First-principles data

r2SCAN meta-GGA gives BaZn2P2O8 [P321, #150] a cell volume V (Z = 1) of 197.5 Å³ and a volume per atom of 15.19 Å³. HSE06 hybrid DFT predicts that CdZn5MgTe7 [Cm, #8] has a cell volume V of 854.2 Å³ and a number of atoms in the cell of 28. r2SCAN+U predicts that BaFePO5H [P2_12_12_1, #19] has a cell volume V (36 atoms) of 444.2 Å³. GFN1-xTB (tight binding) gives Ga7N2P5 [I-4m2, #119] a cell volume V (28 atoms) of 550.2 Å³ and a volume per atom of 19.65 Å³. r2SCAN meta-GGA gives Ca5P4 [Cmce, #64] a cell volume V of 842.0 Å³, a number of atoms in the cell of 36 and a volume per atom of 23.39 Å³. vdW-DF-cx gives InCuAgNi [Pmmm, #47] a cell volume V (4 atoms) of 58.79 Å³. SevenNet-l3i5 (machine-learned potential) predicts that K3BrI2 [P-3m1, #164] has a cell volume V (6 atoms) of 261.6 Å³. r2SCAN meta-GGA gives zinc platinocyanide [P4_2/mcm, #132] a cell volume V (20 atoms) of 385.4 Å³.